DFT results

bismuth orthoborate (BiBO3) [No. 33] by r2SCAN shifted to the HSE06 gap with spin–orbit coupling → onset of direct absorption at 1 per μm 3.86 eV, calculated onset above band gap 0.04 eV, onset of direct absorption at 10 per μm 4.17 eV, direct absorption at 589 nm 0.00 per μm, efficiency of an ideal solar cell 0.5 μm thick by direct absorption 0.1 %
Zr2PdGa2 [No. 127] by DFT (r2SCAN) → nearest neighbours (Ga–Ga) 2.53 Å, nearest neighbours (Pd–Ga) 2.55 Å, nearest neighbours (Zr–Ga) 2.75 Å
ScSCl [No. 59] by DD-r2SCANH → excess of the least direct gap over the band gap by DD-r2SCANH 0.06 eV
ScWMo2 [P4/nmm] by DFT (r2SCAN) → volume 17.6 Å³ per atom